First-principles data

Compound  Symmetry  Theory  Unit-cell volume [Å³]  Number of atoms in the cell
SnGeSiO6  P312  SOGGA11  87.79  9